Calculated properties

- Cr3TiN [R-3m]: PBE conventional cell volume (hexagonal axes) 173.0 Å³, number of formula units Z 3
- ordered In$_{0.375}$Ga$_{0.625}$P [P3m1]: PBEsol conventional cell volume (16 atoms) 352.6 Å³
- scandium bromide (ScBr$_{3}$) [P6$_{3}$/m]: r²SCAN conventional cell volume (8 atoms) 279.1 Å³
- D019 V3Sn [P63/mmc]: PBEsol conventional cell volume (8 atoms) 120.5 Å³
- molybdenum arsenide (MoAs) [I4$_{1}$md]: PET-OMAD-S (machine-learned potential) conventional cell volume 127.0 Å³, number of atoms in the cell 8
- scandium magnesium iron carbide (Sc$_{2}$MgFeC) [P4/mmm]: r²SCAN conventional cell volume 81.40 Å³, number of atoms in the cell 5
- AuCu3-type YIn3 [Pm-3m]: r²SCAN conventional cell volume (4 atoms) 98.43 Å³
- Hf2SSeTe2 [Imm2]: PBEsol conventional cell volume (12 atoms) 328.5 Å³
- Ca$_{2}$ScAg$_{3}$ intermetallic [P4/mmm]: mBEEF conventional cell volume (Z = 1) 142.8 Å³
- lanthanum europium aluminum oxide (LaEuAl$_{2}$O$_{6}$) [Imm2]: r²SCAN conventional cell volume 213.2 Å³, number of atoms in the cell 20
- Hf3MnN [Cmcm]: r²SCAN conventional cell volume 327.8 Å³, number of atoms in the cell 20
- Li3PSSe3 [Cm]: PET-OMat-S (machine-learned potential) conventional cell volume (16 atoms) 359.9 Å³, volume per atom 22.49 Å³
- TiPdAuIn intermetallic [F-43m]: AM05 conventional cell volume 268.8 Å³, number of formula units Z 4, volume per atom 16.80 Å³
- Hf$_{4}$MnPd$_{3}$ intermetallic [P4/mmm]: r²SCAN conventional cell volume 139.3 Å³, number of atoms in the cell 8
- hcp Rh [P6$_{3}$/mmc]: PET-MAD-S 1.6 (machine-learned potential) conventional cell volume (2 atoms) 27.68 Å³
- titanium tungsten oxide (TiWO$_{5}$) [I4mm]: PET-MAD-S 1.6 (machine-learned potential) conventional cell volume (14 atoms) 241.0 Å³
- scandium gold oxide (ScAuO$_{2}$) [R-3m]: PBEsol conventional cell volume (hexagonal axes) 162.6 Å³, number of formula units Z 3
- barium strontium platinum iodide (BaSrPtI) [P2$_{1}$/m]: PBEsol conventional cell volume 268.6 Å³, number of formula units Z 2
- PdZn$_{3}$ intermetallic [Cmcm]: PBEsol conventional cell volume (Z = 4) 220.4 Å³, volume per atom 13.77 Å³
- Sm$_{2}$Ni$_{9}$Zn$_{3}$ intermetallic [C222]: PBE conventional cell volume 387.0 Å³, number of formula units Z 2, volume per atom 13.82 Å³
- ZrIr$_{4}$Be intermetallic [P4/mmm]: r²SCAN conventional cell volume (Z = 2) 167.0 Å³
- Ba2NiAl [R3m]: HSE06 conventional cell volume (hexagonal axes, Z = 3) 450.3 Å³, volume per atom 37.52 Å³
- Sr$_{8}$RhAu$_{2}$ intermetallic [C2/m]: PET-MAD-S 1.6 (machine-learned potential) conventional cell volume (22 atoms) 902.1 Å³
- Li2MgHgB2 [P3m1]: r²SCAN conventional cell volume 89.64 Å³, number of formula units Z 1